Task: estimate the PBEsol result for MgAu2ZnSn [P3m1].
Answer: lowest optical phonon at the zone centre (negative if imaginary) 39.26 cm⁻¹

Q: What does PBEsol+DMFT at 600 K with a fixed double counting, paramagnetic give for Mn$_3$Ti$_5$C [P4/mmm] (double counting: fixed, bands: pbesol, kelvin: 600)?
A: The paramagnet's gap by DMFT is 0.0 eV, the mass enhancement by DMFT is 1.63, the electronic heat capacity coefficient γ by DMFT, per formula unit is 32.4 mJ/(mol K²), the paramagnet's largest lasting local moment along one axis by DMFT is 1.34 μB and the largest instantaneous local moment along one axis by DMFT is 2.38 μB.

Q: What does r2SCAN give for MgSnF4 [C2/c]?
A: The hole mass (at 5° from the normal to the ab plane) is 1.9 m_e, the hole mass (along b) is 2.8 m_e and the hole mass (at 5° from a) is 5.7 m_e.

Q: What does Boltzmann equation in r2SCAN+U give for MnNi$_3$Mg$_3$O$_8$ [R$\bar{3}$m]?
A: The share of the lattice thermal conductivity that is tunnelling between modes at 300 K by the Boltzmann equation in r2SCAN+U is 3.95 % and the mean width of the phonons, as a share of their frequency, at 300 K by the Boltzmann equation in r2SCAN+U is 1.25 %.

Q: What does r2SCAN give for Rh$_2$MnTi [P4/mmm]?
A: The field gradient Vzz (Ti) is 1.60 ×10²¹ V/m², the field gradient's asymmetry (Ti) is 0.00, the quadrupole coupling size (Ti) is 9.57 MHz, the highest NQR line (Ti) is 2.05 MHz, the field gradient Vzz (Mn) is 0.56 ×10²¹ V/m² and the field gradient's asymmetry (Mn) is 0.00.

Task: estimate the r2SCAN shifted to the HSE06 gap result for SnAl$_4$S$_7$ [Pmn2$_1$].
Answer: onset of direct absorption at 1 per μm 3.98 eV, theoretical onset above band gap 0.11 eV, onset of direct absorption at 10 per μm 4.18 eV, direct absorption at 589 nm 0.00 per μm and efficiency of an ideal solar cell 0.5 μm thick by direct absorption 0.0 %

Task: estimate the r2SCAN+rVV10 result for Fm-3m SrSe(100) on I-43m Ca4Al6O13(100).
Answer: work of separation 0.945 J/m², shortest distance across 2.38 Å and interface dipole 0.910 eV

Q: What does r2SCAN+U shifted to the HSE06 gap give for Na2CaUF8 [I-4m2]?
A: The onset of direct absorption at 1 per μm is 6.70 eV, the theoretical onset above band gap is 3.18 eV, the onset of direct absorption at 10 per μm is 6.86 eV, the direct absorption at 589 nm is 0.00 per μm and the efficiency of an ideal solar cell 0.5 μm thick by direct absorption is 0.1 %.

Q: What does r2SCAN give for La4MgIr [F-43m]?
A: The bulk modulus is 47 GPa.

Q: What does r2SCAN+U give for K$_2$FeP$_2$O$_8$ [P$\bar{3}$]?
A: The energy above hull is 82 meV/atom and the density is 2.77 g/cm³.

Task: estimate the r2SCAN+rVV10 with HSE06 band edges result for a P6$_3$/mmc C(0001)/P$\bar{3}$m1 La$_2$O$_3$(0001) stack (remark: this method failed a lab check: a barrier's change between two metals on one substrate).
Answer: electron barrier 3.95 eV and hole barrier 1.33 eV

Q: What does r2SCAN+rVV10, from the optical spectrum give for Pd$_{13}$Ge$_2$ [P$\bar{1}$]?
A: The plasma energy of the free electrons is 3.87 eV.

Q: What does r2SCAN give for Np$_3$CrNa$_4$N$_8$ [C2/m]?
A: The states at Fermi level with spin-orbit coupling is 0.07 per eV per atom.

Q: What does r2SCAN shifted to the HSE06 gap give for BiRa$_2$RbO$_5$ [Immm]?
A: The refractive index at long wavelengths is 2.00, the electronic permittivity is 3.99, the refractive index at 589 nm is 2.08, the birefringence at long wavelengths is 0.064, the birefringence at 589 nm is 0.083 and the onset of direct absorption at 1 per μm is 3.04 eV.

Task: estimate the r2SCAN result for AuAg$_3$Ti$_3$ [Cmmm] (under biaxial strain of -2.4% in the (010) plane).
Answer: density of states within about 0.4 eV of the Fermi level 0.515 states/eV per atom, spin polarisation near the Fermi level 10.38 %, largest spin moment on one atom 0.842 μB and mean in-plane stress, positive in tension -3.058 GPa

Q: What does r2SCAN give for HfSc$_2$N$_3$ [P$\bar{3}$m1]?
A: The field gradient Vzz (Sc) is 0.08 ×10²¹ V/m², the field gradient's asymmetry (Sc) is 0.00, the quadrupole coupling size (Sc) is 0.449 MHz, the highest NQR line (Sc) is 0.096 MHz, the field gradient Vzz (Hf) is 0.44 ×10²¹ V/m² and the field gradient's asymmetry (Hf) is 0.00.

Q: What does r2SCAN+rVV10 give for Y6IrBi2 [P-62m]?
A: The magnetisation is 0.15 T and the spin polarisation at Fermi level is 22 %.

Q: What does r2SCAN give for Li6BrCl5 [C2/m]?
A: The distance to the next valence band is 0.01 eV.

Task: estimate the r2SCAN+U result for CoAcNaO$_4$ [P2$_1$/m].
Answer: net magnetic moment 0.00 μB per atom

Task: estimate the r2SCAN+rVV10 result for MgCaAsBr [R$\bar{3}$m].
Answer: nearest neighbours (Mg–As) 2.62 Å and nearest neighbours (Ca–Br) 2.91 Å

Q: What does r2SCAN give for PbAgSF [P4/nmm]?
A: The mean Bader charge (Ag) is 0.33 e, the mean Bader charge (Pb) is 1.40 e, the mean Bader charge (S) is -0.93 e and the mean Bader charge (F) is -0.80 e.

Task: estimate the HSE06 result for an O interstitial in non-crystalline ZnSnO$_3$ (site-averaged) (remark: this method missed its lab check; a learned potential made the glass; only 3 of 6 sites gave a value; often inside a band).
Answer: vertical level above valence band (charge 0 to +1) -0.25 eV and vertical level below conduction band (charge 0 to +1) 2.69 eV

Q: What does PBEsol give for BiAgCs$_2$I$_4$Br$_2$ [I4/mmm] (remark: doubtful: the cell and its end members may not have kept one structure)?
A: The energy of mixing from Cs2AgBiBr6 and Cs2AgBiI6 in the Fm-3m structure is 4.648 meV/atom.

Task: estimate the r2SCAN+rVV10 result for ordered Ta$_{0.5}$Nb$_{1.5}$VSe$_8$S [Pm].
Answer: energy above competing phases 30 meV/atom and states at Fermi level 0.14 per eV per atom

Task: estimate the r2SCAN result for Al$_3$GaN$_3$As [P3m1].
Answer: lattice constant a 3.311 Å, density 4.222 g/cm³, mean distance to the nearest neighbour 1.973 Å, shortest distance from N to its first shell of neighbours 1.891 Å and longest distance from N to its first shell of neighbours 2.001 Å

Task: estimate the r2SCAN+U result for NiPbSr$_3$O$_6$ [R$\bar{3}$c].
Answer: energy above hull 0.0 meV/atom, density 6.70 g/cm³ and formation energy with spin-orbit coupling -2.264 eV/atom

Q: What does r2SCAN+rVV10 with independent particles and HSE06's gap, where absorption reaches 1 per μm give for MgH2Te2 [P-3m1] (remark: by direct transitions alone, 0.20 eV above the indirect gap)?
A: The photon energy at which absorption reaches 1 per μm is 3.11 eV.

Q: What does PBEsol give for SbO$_5$P [C2/c]?
A: The formation energy is -1.82 eV per atom.

Task: estimate the r2SCAN+U result for K2MnF6 [P63mc].
Answer: shear modulus 15.3 GPa, Young's modulus 39.1 GPa, Poisson ratio 0.28, density 3.18 g/cm³, hydrostatic bulk modulus 29.0 GPa and universal anisotropy index 0.04
Measurements on it find a density of 2.93 g/cm³ (hexagonal, pycnometry).

Task: estimate the r2SCAN+rVV10 result for W$_4$VSe$_{10}$ [R3m].
Answer: nearest neighbours (V–Se) 2.48 Å and nearest neighbours (W–Se) 2.53 Å

Task: estimate the r2SCAN+rVV10 result for Sn4I7Br [P3m1].
Answer: field gradient Vzz (Br) -4.25 ×10²¹ V/m², field gradient's asymmetry (Br) 0.00, quadrupole coupling size (Br) 31.7 MHz and highest NQR line (Br) 15.9 MHz

Task: estimate the r2SCAN result for Nb$_4$BaO$_6$ [P4/mmm].
Answer: highest phonon energy 79 meV